DFT results

compound, symmetry, functional, result
GaGeAsS, P3m1, r2SCAN+rVV10, n(As 4s) per atom summed over filled states 1.7; occupied As 4s band centre relative to the VBM -10.43 eV; n(As 4p) per atom summed over filled states 3.4; occupied As 4p band centre relative to the VBM -3.00 eV; n(S 3p) per atom summed over filled states 4.5; occupied S 3p band centre relative to the VBM -4.19 eV
AmN, Fm-3m, r2SCAN, n(Am 6d) per atom summed over filled states 1.4; occupied Am 6d band center relative to the Fermi level -2.60 eV; n(Am 5f) per atom summed over filled states 6.3; occupied Am 5f band center relative to the Fermi level -0.72 eV; n(N 2p) per atom summed over filled states 3.8; occupied N 2p band center relative to the Fermi level -2.68 eV